Simulation summary

According to r²SCAN, La3N2Br in #194 has a hyperbolic spectral bandwidth Δ(ħω) of 0.32 eV and an average interband ε₂ between 800 and 2500 nm of 16.